First-principles data

Formula & Space group & Method & Remark & Result & observed \\
\hline
BaGe2Br6 & C2/m & r²SCAN+rVV10 & - & distance to the convex hull 46 meV atom⁻¹; atomisation energy per atom 3.32 eV per atom; theoretical density 4.19 g/cm^3 & - \\
Ag1 Ba1 Pm1 Te3 & Cmcm, #63 & r²SCAN+rVV10 & 4f levels left out & distance to the convex hull 0.0 meV atom⁻¹; theoretical density 6.49 g/cm^3; energy of formation including the spin-orbit interaction -1.496 eV per atom & - \\
Br5 Pu1 Sc1 & P2$_{1}$/m, #11 & r²SCAN+rVV10 & - & distance to the convex hull 29 meV atom⁻¹; atomisation energy per atom 4.07 eV per atom; theoretical density 5.79 g/cm^3; energy of formation including the spin-orbit interaction -1.847 eV per atom & - \\
BaSrAgSb & F-43m & r²SCAN+rVV10 & - & distance to the convex hull 82 meV atom⁻¹; atomisation energy per atom 3.35 eV per atom; theoretical density 5.72 g/cm^3; energy of formation including the spin-orbit interaction -0.821 eV per atom & - \\
Ce1 Ge2 O7 Sr1 & C2, #5 & r2SCAN & - & distance to the convex hull 41 meV atom⁻¹; atomisation energy per atom 5.66 eV per atom; theoretical density 4.83 g/cm^3 & - \\
Li1 Pu1 Se3 Tl1 & Cmcm, #63 & r²SCAN+rVV10 & - & distance to the convex hull 40 meV atom⁻¹; atomisation energy per atom 3.89 eV per atom; theoretical density 7.30 g/cm^3; energy of formation including the spin-orbit interaction -1.247 eV per atom & - \\
Hf1 S2 & P6$_{3}$/mmc, #194 & r²SCAN+rVV10 & - & distance to the convex hull 26 meV atom⁻¹; atomisation energy per atom 6.06 eV per atom; theoretical density 5.47 g/cm^3; energy of formation including the spin-orbit interaction -1.778 eV per atom & Hf1 S2 (P-3m1): density 6.03 g/cm³ \\
Ba3 Na4 P4 & Immm, #71 & r²SCAN+rVV10 & - & distance to the convex hull 0.0 meV atom⁻¹; atomisation energy per atom 3.22 eV per atom; theoretical density 3.69 g/cm^3 & - \\
As2 Cs3 Nd1 O6 & P$\bar{3}$m1, #164 & r2SCAN & 4f levels left out & distance to the convex hull 0.0 meV atom⁻¹; theoretical density 5.05 g/cm^3 & - \\
C$_{17}$H$_{16}$O$_{4}$S & Cc, #9 & r²SCAN+rVV10 & - & distance to the convex hull 206 meV atom⁻¹; atomisation energy per atom 5.01 eV per atom; theoretical density 1.43 g/cm^3 & - \\
Cr1 F11 Na1 Zr2 & C2/m, #12 & r²SCAN+U & - & distance to the convex hull 14 meV atom⁻¹; theoretical density 3.55 g/cm^3 & - \\
Sr2Ag(AsO4)2 & C2/m & r2SCAN & - & distance to the convex hull 21 meV atom⁻¹; atomisation energy per atom 4.63 eV per atom; theoretical density 4.49 g/cm^3 & - \\
Br8 Cs2 Ge3 & C2/m, #12 & r²SCAN+rVV10 & - & distance to the convex hull 81 meV atom⁻¹; atomisation energy per atom 2.97 eV per atom; theoretical density 3.89 g/cm^3 & - \\
O15 Sr5 Ti4 Zr1 & P4/mmm, #123 & r2SCAN & - & distance to the convex hull 29 meV atom⁻¹; atomisation energy per atom 6.49 eV per atom; theoretical density 5.13 g/cm^3 & - \\
Gd6 O12 Te1 & R$\bar{3}$, #148 & r2SCAN & - & distance to the convex hull 0.0 meV atom⁻¹; atomisation energy per atom 6.47 eV per atom; theoretical density 7.78 g/cm^3; energy of formation including the spin-orbit interaction -3.285 eV per atom & - \\
C$_{16}$H$_{13}$ClN$_{2}$O$_{3}$ & Cc, #9 & r²SCAN+rVV10 & - & distance to the convex hull 273 meV atom⁻¹; atomisation energy per atom 5.11 eV per atom; theoretical density 1.54 g/cm^3 & - \\
Ba2CeNbO6 & I4/m & r²SCAN+U & - & distance to the convex hull 0.0 meV atom⁻¹; theoretical density 6.28 g/cm^3 & - \\
Er1 Na1 S2 & R$\bar{3}$m, #166 & r2SCAN & 4f levels left out & distance to the convex hull 0.0 meV atom⁻¹; theoretical density 4.78 g/cm^3 & - \\
Ag2 Ba1 Ge1 S2 Se2 & C2, #5 & r²SCAN+rVV10 & - & distance to the convex hull 4 meV atom⁻¹; atomisation energy per atom 3.91 eV per atom; theoretical density 5.41 g/cm^3 & - \\
O5 Ra3 Ti1 & I4/mcm, #140 & r2SCAN & - & distance to the convex hull 0.0 meV atom⁻¹; atomisation energy per atom 5.64 eV per atom; theoretical density 7.78 g/cm^3; energy of formation including the spin-orbit interaction -3.054 eV per atom & - \\
2H-SnS$_{2}$ & P$\bar{3}$m1, #164 & r²SCAN+rVV10 & - & distance to the convex hull 0.0 meV atom⁻¹; atomisation energy per atom 3.73 eV per atom; theoretical density 4.39 g/cm^3; energy of formation including the spin-orbit interaction -0.516 eV per atom & cohesive energy 3.49 eV per atom (heats of formation), density 4.5 g/cm³ (hexagonal), formation enthalpy -154 kJ/mol (298 K) \\
TlAuSnS3 & P21/m & r²SCAN+rVV10 & - & distance to the convex hull 55 meV atom⁻¹; atomisation energy per atom 3.52 eV per atom; theoretical density 6.72 g/cm^3; energy of formation including the spin-orbit interaction -0.342 eV per atom & - \\
Cr1 F4 Rb1 & C2/c, #15 & r²SCAN+U & - & distance to the convex hull 1 meV atom⁻¹; theoretical density 4.00 g/cm^3 & - \\
K3NpO4(OH)2 & Pccn & r2SCAN & - & distance to the convex hull 0.0 meV atom⁻¹; atomisation energy per atom 4.50 eV per atom; theoretical density 4.18 g/cm^3; energy of formation including the spin-orbit interaction -2.136 eV per atom & - \\